Computed values

With GGA-PBEsol, we obtain for Au (Fm-3m) a unit cell volume (4 atoms) of 68.08 Å³. Calculations on vacancy-ordered double perovskite Cs2SnCl6 (Fm-3m) with GGA-PBEsol yield a unit cell volume (Z = 4) of 1107 Å³ and a volume per atom of 30.76 Å³.